Simulation summary

Task: estimate the PBEsol+DMFT at 600 K with a fixed double counting result for Zr2Fe3Ge (No. 194).
Answer: magnetic-ion character at the poorer band edge in DMFT, set to 0 if gapless or if a wide band determines the gap 0.00 % and electronic heat capacity coefficient by DMFT 109.8 mJ/(mol K²)

Q: What does PBEsol+DMFT at 600 K with a fixed double counting give for ScTi3N4 (No. 166) (double counting: fixed, bands: pbesol, kelvin: 600)?
A: The magnetic-ion character at the poorer band edge in DMFT, set to 0 if gapless or if a wide band determines the gap is 0.00 % and the electronic heat capacity coefficient by DMFT is 8.8 mJ/(mol K²).

Q: What does r2SCAN+DMFT at 600 K with a fixed double counting give for CrFe2NiB4 (Pmma) (double counting: fixed, bands: r2scan, kelvin: 600)?
A: The magnetic-ion character at the poorer band edge in DMFT, set to 0 if gapless or if a wide band determines the gap is 0.00 % and the electronic heat capacity coefficient by DMFT is 68.8 mJ/(mol K²).

Q: What does PBEsol+DMFT at 600 K with a fixed double counting give for Ti3Zn2N (No. 213) (double counting: fixed, bands: pbesol, kelvin: 600)?
A: The magnetic-ion character at the poorer band edge in DMFT, set to 0 if gapless or if a wide band determines the gap is 0.00 % and the electronic heat capacity coefficient by DMFT is 19.8 mJ/(mol K²).

Q: What does r2SCAN+DMFT at 600 K with a fixed double counting give for HfTiSb (Pnma)?
A: The magnetic-ion character at the poorer band edge in DMFT, set to 0 if gapless or if a wide band determines the gap is 0.00 % and the electronic heat capacity coefficient by DMFT is 7.02 mJ/(mol K²).

Q: What does r2SCAN+DMFT at 600 K with a fixed double counting give for ThOs2Ge2 (No. 139)?
A: The magnetic-ion character at the poorer band edge in DMFT, set to 0 if gapless or if a wide band determines the gap is 0.00 % and the electronic heat capacity coefficient by DMFT is 5.10 mJ/(mol K²).

Q: What does PBEsol+DMFT at 600 K with a fixed double counting give for Sr2NiRh2 (Cmce)?
A: The magnetic-ion character at the poorer band edge in DMFT, set to 0 if gapless or if a wide band determines the gap is 0.00 % and the electronic heat capacity coefficient by DMFT is 27.10 mJ/(mol K²).

Task: estimate the r2SCAN+DMFT at 600 K with a fixed double counting result for TiVGaN (No. 164).
Answer: magnetic-ion character at the poorer band edge in DMFT, set to 0 if gapless or if a wide band determines the gap 0.00 % and electronic heat capacity coefficient by DMFT 5.36 mJ/(mol K²)